Calculated properties

AgSr3SbO6 [#167]; r2SCAN meta-GGA; electron Frohlich coupling 2.01; electron polaron binding 106 meV; electron polaron mass 0.56 m_e; hole Frohlich coupling 8.18; mean longitudinal polar phonon 51 meV
CuPrSe2 [#14]; r2SCAN meta-GGA; electron Frohlich coupling 0.737; electron polaron binding 16 meV; electron polaron mass 0.35 m_e; hole Frohlich coupling 0.889; hole polaron binding 20 meV; hole polaron mass 0.49 m_e
MgAlO5P [#14]; r2SCAN meta-GGA; electron Frohlich coupling 2.14; electron polaron binding 177 meV; electron polaron mass 0.75 m_e; hole Frohlich coupling 7.85; mean longitudinal polar phonon 81 meV
Al2BaSiS6 [#1]; r2SCAN meta-GGA; electron Frohlich coupling 2.26; electron polaron binding 55 meV; electron polaron mass 0.69 m_e; hole Frohlich coupling 4.42; hole polaron binding 111 meV; hole polaron mass 6.0 m_e
SmOF [R-3m]; r2SCAN meta-GGA; electron Frohlich coupling 4.35; electron polaron binding 280 meV; hole Frohlich coupling 6.45; mean longitudinal polar phonon 61 meV
Cu2InAlSe4 [I-42m]; r2SCAN meta-GGA; electron Frohlich coupling 0.176; electron polaron binding 5.0 meV; electron polaron mass 0.096 m_e; hole Frohlich coupling 0.451; hole polaron binding 13 meV
Tm3PrS6 [#11]; r2SCAN meta-GGA; electron Frohlich coupling 1.50; electron polaron binding 57 meV; electron polaron mass 0.91 m_e; hole Frohlich coupling 1.62; hole polaron binding 62 meV; hole polaron mass 1.0 m_e
CaBa2B2S6 [#12]; r2SCAN meta-GGA; electron Frohlich coupling 2.97; electron polaron binding 87 meV; electron polaron mass 1.7 m_e; mean longitudinal polar phonon 28 meV